{"formula": "Mn4FeAl5", "sg": "C2/m", "case": "j: 0.6, double counting: fixed, bands: r2scan, kelvin: 600, wavelength: 5000", "xc": "r²SCAN+DMFT at 600 K with J = 0.6 eV and a fixed double counting, paramagnetic, from the conductivity under 0.5 eV", "plasma energy of the conductivity under 0.5 eV by DMFT [eV]": 4.31}
{"formula": "Mg4Ni6Ge2O12(AsO4)", "sg": "Cm", "xc": "r²SCAN+DMFT at 600 K with no U on the anions, paramagnetic, from the conductivity under 0.5 eV", "remark": "as a metal, which may be false", "plasma energy of the conductivity under 0.5 eV by DMFT [eV]": 1.06}
{"formula": "Ti3N3F2", "sg": "I4/mmm", "case": "double counting: following, bands: r2scan, kelvin: 600, wavelength: 633", "xc": "r²SCAN+DMFT at 600 K with no U on the anions, paramagnetic, from the conductivity under 0.5 eV", "plasma energy of the conductivity under 0.5 eV by DMFT [eV]": 3.25}